DFT results

Task: estimate the r²SCAN+SOC result for hole carriers in SrCuScTe2S (Cmcm, no. 63) (remark: The undoped crystal's own electrons and holes change the coefficient by 10 μV/K or more up to 10¹⁸ per cm³ at 600 K and up to 10¹⁹ at 900 K, and the second set's often at heavier doping and lower temperature too. Those values hang on the gap, and on giving electrons and holes the same relaxation time. r2SCAN usually makes a gap too narrow. HSE06 gives these bands a gap of 0.90 eV).
Answer: Seebeck coefficient at 300 K (doping 1e+18 per cm³) 402 μV/K, Seebeck coefficient at 300 K (doping 1e+19 per cm³) 214 μV/K, Seebeck coefficient at 300 K (doping 1e+20 per cm³) 86 μV/K and Seebeck coefficient at 300 K (doping 1e+21 per cm³) 28 μV/K

Task: estimate the HSE06+SOC result for holes in ScAl3C3 (P63/mmc).
Answer: Seebeck coefficient at 300 K (doping 1e+18 per cm³) 412 μV/K, Seebeck coefficient at 300 K (doping 1e+19 per cm³) 221 μV/K and Seebeck coefficient at 300 K (doping 1e+20 per cm³) 74 μV/K

Task: estimate the HSE06+SOC result for holes in HfPN3 (C2/c).
Answer: Seebeck coefficient at 300 K (doping 1e+18 per cm³) 556 μV/K, Seebeck coefficient at 300 K (doping 1e+19 per cm³) 358 μV/K, Seebeck coefficient at 300 K (doping 1e+20 per cm³) 174 μV/K and Seebeck coefficient at 300 K (doping 1e+21 per cm³) 52 μV/K

Task: estimate the r²SCAN+SOC result for hole carriers in LaPdSbO6 (P312, no. 149).
Answer: Seebeck coefficient at 300 K (doping 1e+18 per cm³) 757 μV/K, Seebeck coefficient at 300 K (doping 1e+19 per cm³) 559 μV/K, Seebeck coefficient at 300 K (doping 1e+20 per cm³) 363 μV/K and Seebeck coefficient at 300 K (doping 1e+21 per cm³) 179 μV/K

Task: estimate the r²SCAN+SOC result for electrons in Al4CON2 (I-42m).
Answer: Seebeck coefficient at 300 K (doping 1e+18 per cm³) -379 μV/K, Seebeck coefficient at 300 K (doping 1e+19 per cm³) -190 μV/K and Seebeck coefficient at 300 K (doping 1e+20 per cm³) -57 μV/K

Q: What does HSE06+SOC give for holes in MgZnSe2 (P3m1)?
A: The Seebeck coefficient at 300 K (doping 1e+18 per cm³) is 563 μV/K, the Seebeck coefficient at 300 K (doping 1e+19 per cm³) is 366 μV/K, the Seebeck coefficient at 300 K (doping 1e+20 per cm³) is 178 μV/K and the Seebeck coefficient at 300 K (doping 1e+21 per cm³) is 51 μV/K.

Task: estimate the HSE06+SOC result for hole carriers in CdBeSe2 (Cm, no. 8).
Answer: Seebeck coefficient at 300 K (doping 1e+18 per cm³) 449 μV/K, Seebeck coefficient at 300 K (doping 1e+19 per cm³) 258 μV/K, Seebeck coefficient at 300 K (doping 1e+20 per cm³) 107 μV/K and Seebeck coefficient at 300 K (doping 1e+21 per cm³) 35 μV/K

Task: estimate the HSE06+SOC result for conduction-band electrons in Mg2Ta2O7 (P-1, no. 2).
Answer: Seebeck coefficient at 300 K (doping 1e+18 per cm³) -589 μV/K, Seebeck coefficient at 300 K (doping 1e+19 per cm³) -392 μV/K, Seebeck coefficient at 300 K (doping 1e+20 per cm³) -210 μV/K and Seebeck coefficient at 300 K (doping 1e+21 per cm³) -96 μV/K

Q: What does r²SCAN+SOC give for holes in LaAlH6 (R-3m)?
A: The Seebeck coefficient at 300 K (doping 1e+18 per cm³) is 608 μV/K, the Seebeck coefficient at 300 K (doping 1e+19 per cm³) is 411 μV/K, the Seebeck coefficient at 300 K (doping 1e+20 per cm³) is 219 μV/K and the Seebeck coefficient at 300 K (doping 1e+21 per cm³) is 70 μV/K.

Q: What does r²SCAN+SOC give for conduction-band electrons in 8H-ZnS?
A: The Seebeck coefficient at 300 K (doping 1e+18 per cm³) is -282 μV/K.

Q: What does r²SCAN+SOC give for conduction-band electrons in ErAgSi (P-62m, no. 189) (remark: The undoped crystal's own electrons and holes change the coefficient by 10 μV/K or more up to 10²⁰ per cm³ at 300 K, up to 10²¹ at 600 K and up to 10²¹ at 900 K, and the second set's often at heavier doping and lower temperature too. Those values hang on the overlap, and on giving electrons and holes the same relaxation time. r2SCAN can close a real gap. In the DFT code and without spin-orbit coupling, HSE06 gives these bands no gap)?
A: The Seebeck coefficient at 300 K (doping 1e+18 per cm³) is -16 μV/K, the Seebeck coefficient at 300 K (doping 1e+19 per cm³) is -16 μV/K, the Seebeck coefficient at 300 K (doping 1e+20 per cm³) is -17 μV/K and the Seebeck coefficient at 300 K (doping 1e+21 per cm³) is -12 μV/K.

Q: What does r²SCAN+SOC give for hole carriers in CaGe2 (P63mc, no. 186) (remark: The undoped crystal's own electrons and holes change the coefficient by 10 μV/K or more up to 10²⁰ per cm³ at 300 K, up to 10²⁰ at 600 K and up to 10²⁰ at 900 K, and the second set's often at heavier doping and lower temperature too. Those values, of which some even have their sign reversed, hang on the overlap, and on giving electrons and holes the same relaxation time. r2SCAN can close a real gap. HSE06 gives these bands no gap)?
A: The Seebeck coefficient at 300 K (doping 1e+18 per cm³) is -42 μV/K, the Seebeck coefficient at 300 K (doping 1e+19 per cm³) is -42 μV/K and the Seebeck coefficient at 300 K (doping 1e+20 per cm³) is -37 μV/K.

Q: What does r²SCAN+SOC give for conduction-band electrons in trigonal GeSb4Te7 (remark: The undoped crystal's own electrons and holes change the coefficient by 10 μV/K or more up to 10¹⁸ per cm³ at 300 K, up to 10¹⁹ at 600 K and up to 10²⁰ at 900 K, and the second set's often at heavier doping and lower temperature too. Those values, of which some even have their sign reversed, hang on the gap, and on giving electrons and holes the same relaxation time. r2SCAN usually makes a gap too narrow. HSE06 gives these bands a gap of 0.10 eV)?
A: The Seebeck coefficient at 300 K (doping 1e+19 per cm³) is -123 μV/K and the Seebeck coefficient at 300 K (doping 1e+20 per cm³) is -55 μV/K.

Q: What does r²SCAN+SOC give for hole carriers in MoS2 (P-6m2, no. 187)?
A: The Seebeck coefficient at 300 K (doping 1e+18 per cm³) is 499 μV/K, the Seebeck coefficient at 300 K (doping 1e+19 per cm³) is 303 μV/K, the Seebeck coefficient at 300 K (doping 1e+20 per cm³) is 126 μV/K and the Seebeck coefficient at 300 K (doping 1e+21 per cm³) is 36 μV/K.

Task: estimate the HSE06+SOC result for electrons in AgAsO3 (R-3).
Answer: Seebeck coefficient at 300 K (doping 1e+18 per cm³) -339 μV/K, Seebeck coefficient at 300 K (doping 1e+19 per cm³) -156 μV/K and Seebeck coefficient at 300 K (doping 1e+20 per cm³) -43 μV/K

Task: estimate the r²SCAN+SOC result for holes in LiH2PO4 (Pna21) (remark: The holes are so heavy that they may hop rather than move in bands, which the calculation assumes).
Answer: Seebeck coefficient at 300 K (doping 1e+18 per cm³) 780 μV/K, Seebeck coefficient at 300 K (doping 1e+19 per cm³) 582 μV/K, Seebeck coefficient at 300 K (doping 1e+20 per cm³) 383 μV/K and Seebeck coefficient at 300 K (doping 1e+21 per cm³) 185 μV/K

Q: What does HSE06+SOC give for hole carriers in SrTi4(PO4)6 (R-3, no. 148) (remark: The holes are so heavy that they may hop rather than move in bands, which the calculation assumes)?
A: The Seebeck coefficient at 300 K (doping 1e+18 per cm³) is 779 μV/K, the Seebeck coefficient at 300 K (doping 1e+19 per cm³) is 581 μV/K, the Seebeck coefficient at 300 K (doping 1e+20 per cm³) is 382 μV/K and the Seebeck coefficient at 300 K (doping 1e+21 per cm³) is 178 μV/K.

Task: estimate the r²SCAN+SOC result for hole carriers in Y2(CN2)3 (R-3c, no. 167).
Answer: Seebeck coefficient at 300 K (doping 1e+18 per cm³) 775 μV/K, Seebeck coefficient at 300 K (doping 1e+19 per cm³) 576 μV/K, Seebeck coefficient at 300 K (doping 1e+20 per cm³) 378 μV/K and Seebeck coefficient at 300 K (doping 1e+21 per cm³) 182 μV/K

Q: What does r²SCAN+SOC give for electrons in La4PdO7 (C2/m) (remark: The undoped crystal's own electrons and holes change the coefficient by 10 μV/K or more up to 10¹⁸ per cm³ at 600 K and up to 10¹⁹ at 900 K, and the second set's often at heavier doping and lower temperature too. Those values hang on the gap, and on giving electrons and holes the same relaxation time. r2SCAN usually makes a gap too narrow. HSE06 gives these bands a gap of 2.17 eV)?
A: The Seebeck coefficient at 300 K (doping 1e+18 per cm³) is -540 μV/K, the Seebeck coefficient at 300 K (doping 1e+19 per cm³) is -344 μV/K, the Seebeck coefficient at 300 K (doping 1e+20 per cm³) is -157 μV/K and the Seebeck coefficient at 300 K (doping 1e+21 per cm³) is -35 μV/K.

Task: estimate the r²SCAN+SOC result for conduction-band electrons in Ca2BN2Cl (Pnma, no. 62).
Answer: Seebeck coefficient at 300 K (doping 1e+18 per cm³) -392 μV/K, Seebeck coefficient at 300 K (doping 1e+19 per cm³) -203 μV/K, Seebeck coefficient at 300 K (doping 1e+20 per cm³) -65 μV/K and Seebeck coefficient at 300 K (doping 1e+21 per cm³) -51 μV/K

Task: estimate the r²SCAN+SOC result for hole carriers in Ba2PN3 (P-1, no. 2).
Answer: Seebeck coefficient at 300 K (doping 1e+18 per cm³) 685 μV/K, Seebeck coefficient at 300 K (doping 1e+19 per cm³) 487 μV/K, Seebeck coefficient at 300 K (doping 1e+20 per cm³) 293 μV/K and Seebeck coefficient at 300 K (doping 1e+21 per cm³) 122 μV/K

Q: What does r²SCAN+SOC give for conduction-band electrons in Ga2Al2As2O9 (Pbam, no. 55)?
A: The Seebeck coefficient at 300 K (doping 1e+18 per cm³) is -472 μV/K, the Seebeck coefficient at 300 K (doping 1e+19 per cm³) is -277 μV/K, the Seebeck coefficient at 300 K (doping 1e+20 per cm³) is -108 μV/K and the Seebeck coefficient at 300 K (doping 1e+21 per cm³) is -24 μV/K.

Q: What does r²SCAN+SOC give for conduction-band electrons in rubidium-intercalated graphite (RbC8) (remark: The undoped crystal's own electrons and holes change the coefficient by 10 μV/K or more up to 10²⁰ per cm³ at 300 K, up to 10²⁰ at 600 K and up to 10²¹ at 900 K, and the second set's often at heavier doping and lower temperature too. Those values hang on the overlap, and on giving electrons and holes the same relaxation time. r2SCAN can close a real gap. HSE06 gives these bands no gap)?
A: The Seebeck coefficient at 300 K (doping 1e+20 per cm³) is -7 μV/K and the Seebeck coefficient at 300 K (doping 1e+21 per cm³) is -6 μV/K.

Q: What does r²SCAN+SOC give for holes in SrLa4ON4 (I4/m) (remark: The undoped crystal's own electrons and holes change the coefficient by 10 μV/K or more up to 10¹⁸ per cm³ at 600 K and up to 10¹⁹ at 900 K, and the second set's often at heavier doping and lower temperature too. Those values, of which some even have their sign reversed, hang on the gap, and on giving electrons and holes the same relaxation time. r2SCAN usually makes a gap too narrow. HSE06 gives these bands a gap of 1.31 eV)?
A: The Seebeck coefficient at 300 K (doping 1e+18 per cm³) is 658 μV/K, the Seebeck coefficient at 300 K (doping 1e+19 per cm³) is 460 μV/K, the Seebeck coefficient at 300 K (doping 1e+20 per cm³) is 262 μV/K and the Seebeck coefficient at 300 K (doping 1e+21 per cm³) is 73 μV/K.

Task: estimate the r²SCAN+SOC result for holes in fluorite-type SrCl2 (Fm-3m).
Answer: Seebeck coefficient at 300 K (doping 1e+18 per cm³) 671 μV/K, Seebeck coefficient at 300 K (doping 1e+19 per cm³) 473 μV/K, Seebeck coefficient at 300 K (doping 1e+20 per cm³) 279 μV/K and Seebeck coefficient at 300 K (doping 1e+21 per cm³) 110 μV/K

Task: estimate the r²SCAN+SOC result for hole carriers in TiSi2O6 (C2/c, no. 15).
Answer: Seebeck coefficient at 300 K (doping 1e+18 per cm³) 684 μV/K, Seebeck coefficient at 300 K (doping 1e+19 per cm³) 486 μV/K, Seebeck coefficient at 300 K (doping 1e+20 per cm³) 288 μV/K and Seebeck coefficient at 300 K (doping 1e+21 per cm³) 98 μV/K

Task: estimate the r²SCAN+SOC result for hole carriers in PrAgSn (P63mc, no. 186) (remark: The undoped crystal's own electrons and holes change the coefficient by 10 μV/K or more up to 10²⁰ per cm³ at 300 K, up to 10²⁰ at 600 K and up to 10²⁰ at 900 K, and the second set's often at heavier doping and lower temperature too. Those values, of which some even have their sign reversed, hang on the overlap, and on giving electrons and holes the same relaxation time. r2SCAN can close a real gap. In the DFT code and without spin-orbit coupling, HSE06 gives these bands no gap).
Answer: Seebeck coefficient at 300 K (doping 1e+18 per cm³) -21 μV/K, Seebeck coefficient at 300 K (doping 1e+19 per cm³) -21 μV/K, Seebeck coefficient at 300 K (doping 1e+20 per cm³) -18 μV/K and Seebeck coefficient at 300 K (doping 1e+21 per cm³) 19 μV/K

Task: estimate the r²SCAN+SOC result for hole carriers in Na2MgSi5O12 (P2/c, no. 13) (remark: The holes are so heavy that they may hop rather than move in bands, which the calculation assumes).
Answer: Seebeck coefficient at 300 K (doping 1e+18 per cm³) 760 μV/K, Seebeck coefficient at 300 K (doping 1e+19 per cm³) 562 μV/K, Seebeck coefficient at 300 K (doping 1e+20 per cm³) 364 μV/K and Seebeck coefficient at 300 K (doping 1e+21 per cm³) 175 μV/K

Q: What does r²SCAN+SOC give for hole carriers in BaH2SiP4O14 (P-1, no. 2) (remark: The holes are so heavy that they may hop rather than move in bands, which the calculation assumes)?
A: The Seebeck coefficient at 300 K (doping 1e+18 per cm³) is 765 μV/K, the Seebeck coefficient at 300 K (doping 1e+19 per cm³) is 567 μV/K, the Seebeck coefficient at 300 K (doping 1e+20 per cm³) is 368 μV/K and the Seebeck coefficient at 300 K (doping 1e+21 per cm³) is 166 μV/K.

Q: What does r²SCAN+SOC give for hole carriers in Sn6SiO8 (F-43m, no. 216)?
A: The Seebeck coefficient at 300 K (doping 1e+18 per cm³) is 700 μV/K, the Seebeck coefficient at 300 K (doping 1e+19 per cm³) is 502 μV/K, the Seebeck coefficient at 300 K (doping 1e+20 per cm³) is 304 μV/K and the Seebeck coefficient at 300 K (doping 1e+21 per cm³) is 110 μV/K.

Task: estimate the HSE06+SOC result for electrons in Ge3AsP2 (C2/m).
Answer: Seebeck coefficient at 300 K (doping 1e+18 per cm³) -468 μV/K, Seebeck coefficient at 300 K (doping 1e+19 per cm³) -279 μV/K, Seebeck coefficient at 300 K (doping 1e+20 per cm³) -146 μV/K and Seebeck coefficient at 300 K (doping 1e+21 per cm³) -69 μV/K

Task: estimate the HSE06+SOC result for conduction-band electrons in CaIn2As2 (R-3m, no. 166).
Answer: Seebeck coefficient at 300 K (doping 1e+18 per cm³) -159 μV/K, Seebeck coefficient at 300 K (doping 1e+19 per cm³) -97 μV/K and Seebeck coefficient at 300 K (doping 1e+20 per cm³) -60 μV/K